Simulation summary

Calculations on TlCoUS3 [Cmcm] with DFT-r2SCAN yield a spin polarisation at Fermi level of -100 %.